HSE gives johannsenite (CaMnSi2O6) a theoretical lowest direct bandgap of 4.85 eV. LC-ωPBE gives stibnite Sb2S3 (Pnma) (on the r2SCAN+rVV10 structure) a theoretical lowest direct bandgap of 5.99 eV. As measured, it has a smallest direct gap of 1.72 eV (single crystal, optical absorption). HSE predicts that Rb5TlI6 (C2/m, no. 12) has a theoretical lowest direct bandgap of 4.72 eV, a theoretical band-gap energy (incl. SOC) of 4.25 eV and a theoretical minimum direct band gap with spin-orbit coupling of 4.26 eV. r2SCAN+rVV10 gives Na2U2PuSe6 (C2/m, no. 12) a theoretical lowest direct bandgap of 0.14 eV and a theoretical band-gap energy (incl. SOC) of 0.07 eV. HSE gives Pb2BrF3 (C2/m) a theoretical lowest direct bandgap of 4.63 eV, a theoretical band-gap energy (incl. SOC) of 4.27 eV and a theoretical minimum direct band gap with spin-orbit coupling of 4.29 eV. HSE06+D3 gives Sr2CuO2Br2 (I4/mmm, no. 139) a theoretical lowest direct bandgap of 3.32 eV. GW (G₀W₀@r2SCAN) gives GeAsSe (Pnna, no. 52) a theoretical lowest direct bandgap of 2.64 eV, a Z_VBM of 0.76, a CBM quasiparticle weight Z of 0.78, a theoretical band-gap energy (incl. SOC) of 2.52 eV and a theoretical minimum direct band gap with spin-orbit coupling of 2.62 eV. HSE predicts that HgCl2 (Pnma, no. 62) has a theoretical lowest direct bandgap of 4.13 eV, a theoretical band-gap energy (incl. SOC) of 4.12 eV and a theoretical minimum direct band gap with spin-orbit coupling of 4.12 eV. Experiment gives it a band gap of 4.4 eV. HSE predicts that Ca5Ga2Sb6 (Pbam, no. 55) has a theoretical lowest direct bandgap of 0.37 eV, a theoretical band-gap energy (incl. SOC) of 0.30 eV and a theoretical minimum direct band gap with spin-orbit coupling of 0.30 eV. In experiments on it, the optical gap is 0.43 eV (Ca5Ga2As6 type, optical absorption). r²SCAN predicts that Ca11Si4O18S (I4/mmm) has a theoretical lowest direct bandgap of 4.21 eV. HSE gives Rb3AlSb2 (Ibam) a theoretical lowest direct bandgap of 1.22 eV, a theoretical band-gap energy (incl. SOC) of 1.22 eV and a theoretical minimum direct band gap with spin-orbit coupling of 1.22 eV. HSE predicts that Cu2B2Se3S (C2, no. 5) has a theoretical lowest direct bandgap of 2.36 eV and a theoretical band-gap energy (incl. SOC) of 2.35 eV. GW (G₀W₀@r2SCAN) gives Mg2HgZnSe4 (I-42m, no. 121) a theoretical lowest direct bandgap of 2.55 eV, a Z_VBM of 0.77, a CBM quasiparticle weight Z of 0.80, a theoretical band-gap energy (incl. SOC) of 2.44 eV and a theoretical minimum direct band gap with spin-orbit coupling of 2.44 eV. HSE gives RbPt2Te3 (R-3m, no. 166) a theoretical lowest direct bandgap of 0.99 eV, a theoretical band-gap energy (incl. SOC) of 0.81 eV and a theoretical minimum direct band gap with spin-orbit coupling of 0.81 eV. HSE gives SbO(PO4) (C2/c) a theoretical lowest direct bandgap of 4.84 eV, a theoretical band-gap energy (incl. SOC) of 4.84 eV and a theoretical minimum direct band gap with spin-orbit coupling of 4.84 eV. r2SCANh predicts that Pb2(VO)3(SeO3)5 (Pnma, no. 62) (on the r2SCAN+U structure) has a theoretical lowest direct bandgap of 3.17 eV.